compound, symmetry, system, theory, remark, result
stannite Cu2ZnSiS4, I-42m, -, r2SCAN, -, Si–S nearest-neighbor distance 2.15 angstrom; Cu–S nearest-neighbor distance 2.28 angstrom; Zn–S nearest-neighbor distance 2.35 angstrom
BiAlF6, R-3, electrons, r2SCAN + SOC, "The electrons are so heavy that they may hop rather than move in bands, which the calculation assumes", S at carrier concentration 1e+18 cm⁻³ and T = 600 K -821 uV/K; S at carrier concentration 1e+19 cm⁻³ and T = 600 K -623 uV/K; S at carrier concentration 1e+20 cm⁻³ and T = 600 K -424 uV/K; S at carrier concentration 1e+21 cm⁻³ and T = 600 K -223 uV/K
tetragonal Ca3MgTe4, P4/mmm, -, r2SCAN+rVV10, -, bulk elastic modulus 43 GPa
tetragonal Rb2MoOCl5, I4mm, -, HSE06, -, largest absolute integrated magnetization in any Mo atomic sphere 0.41 μB
orthorhombic Ce2AgS4, Fdd2, -, r2SCAN, -, principal component of the electric field gradient at the silver site -8.51 ×10²¹ V/m²; silver electric field gradient (EFG) asymmetry parameter 0.11
Ag2BrI, -, "sheet, two layers, turned 180°, I over Br", LDA, doubtful, VBM depth below vacuum 6.23 eV
A15 Cr3Rh, Pm-3n, +1% biaxial strain in the (001) plane, PBEsol, -, DOS near EF (about ±0.2 eV) 1.612 states/eV per atom; total energy per atom referenced to zero strain 3.906 meV per atom; average of the two in-plane principal stresses (tension taken as positive) 4.998 GPa
Mg3WO6, R-3, -, r2SCAN, without LO-TO splitting, maximum zone-center phonon frequency (no LO-TO splitting) 860 cm^-1
MgGe2S2Se, Immm, -, r2SCAN, -, average volume per atom 20.1 Å³ per atom
orthorhombic ZrGeTe4, Cmc21, -, r2SCAN and r2SCAN+rVV10, -, ε(0) 16.7
Sm3Au3Bi4, I-43d, -, r2SCAN+rVV10, -, Au–Bi nearest-neighbor distance 2.86 angstrom; Sm–Au nearest-neighbor distance 3.10 angstrom
monoclinic SrLa2Ni4Ga2, C2/m, -, r2SCAN, -, imaginary part of the dielectric constant due to interband transitions at 3 eV 12; imaginary part of the dielectric constant due to interband transitions at 5 eV 5.6